r2SCAN+U gives Co2O(PO4) [C2/c] a unit cell volume of 346.6 Å³ and a number of atoms in the cell of 32. PBEsol predicts that Lu4Y2O9 [No. 146] has a volume of the unit cell (hexagonal axes, Z = 3) of 573.7 Å³.